## Na2LiNiH6 [Fm-3m]
r2SCAN meta-GGA results
density: 2.23 g/cm3
decomposition energy ΔE_d (compound minus competing phases): 41 meV per atom
E_coh: 2.49 eV/atom
DOS at E_F: 0.11 per eV per atom

## otavite (CdCO3) [R-3c, rhombohedral]
DFT (PBEsol) results
VRH shear modulus G: 35.05 GPa
VRH Young's modulus: 94.44 GPa
second-order elastic constant C11: 189.5 GPa
second-order elastic constant C12: 99.20 GPa
second-order elastic constant C13: 78.89 GPa

## MnPO4 [P21/c, monoclinic]
r²SCAN+U+rVV10 results
maximum local moment m_max: 3.26 μB
magnetisation μ_0M: 0.00 T
energy change from FM to the most stable non-FM ordering: -3 meV per magnetic atom

## BaWON2 [Amm2, orthorhombic]
r2SCAN meta-GGA results
atomic volume: 14 Å³/atom

## LiAcPo2 [R-3m, rhombohedral]
r²SCAN+rVV10 results
formation energy: -1.3 eV/atom

## rock salt NaBr [Fm-3m, cubic], ε_biax = -1.5% in the (110) plane, all other strains zero
SCAN results
conduction-band effective mass: 0.32 m₀

## SrHf(BO3)2 [R-3, rhombohedral]
PBEsol, quasi-harmonic to first order results
average linear thermal expansion coefficient at 300 K (PBEsol): 5.1 ppm/K
mean linear CTE (300–1000 K, PBEsol): 6.2 ppm/K
average Grüneisen parameter at 300 K (PBEsol): 0.66

## MgCdSi2As4 [I-4, tetragonal]
r²SCAN+rVV10 results
minimum optical phonon frequency at q = 0: 63 1/cm
maximum zone-center phonon frequency with LO-TO splitting: 412 1/cm

## Ni3CuIn2 [P-6m2, hexagonal]
optB86b-vdW results
theoretical VBM–CBM gap: 0.0 eV

## ordered Cd0.5Zn0.5S [P3m1, trigonal], -3.6% [1-100] uniaxial strain, lateral dimensions fixed
DFT (PBEsol) results
E_strain: 9.275 meV per atom
axial stress under uniaxial loading (tensile positive): -3.614 GPa

## ordered Mg0.5Zn0.5Te [P-4m2, tetragonal], +0.5% isotropic strain within the (001) plane
WC results
conduction-band effective mass: 0.13 m₀

## Cu2ZnO3 [F222, orthorhombic], double counting: following, kelvin: 600
PBEsol+DMFT at 600 K with no U on the anions, paramagnetic results
gap in the paramagnetic DMFT spectral function: 0.0 eV
effective mass enhancement from dynamical mean-field theory: 1.1
Sommerfeld coefficient γ per formula unit from DMFT: 3.6 mJ/(mol K²)
largest long-lived local moment of the paramagnet along a single axis from dynamical mean-field theory: 0.1 μB
max. local √⟨m_z²⟩ (DMFT): 0.60 μB